Simulation summary

formula  space group  method  result
IrPt2NiSi4  Pm  PBE  volume of the conventional unit cell (8 atoms) 115.2 Å³
monoclinic Y4Fe4InGa  No. 12  r²SCAN  unit cell volume 400.1 Å³; number of atoms in the cell 20; volume per atom 20.00 Å³
tetragonal CaZnAsN  No. 129  BEEF-vdW  volume of the conventional unit cell 145.5 Å³; number of formula units Z 2; volume per atom 18.19 Å³
monoclinic Na2NiTiO4  No. 10  r²SCAN+U  unit cell volume 83.68 Å³; number of formula units Z 1; volume per atom 10.46 Å³